Computed values

BaCoN (Cmcm) by r2SCAN meta-GGA => volume of the unit cell 731.5 Å³, number of atoms in the cell 36
AgBiMo2O8 (I-4) by PBEsol+U => unit cell volume 318.1 Å³, number of atoms in the cell 24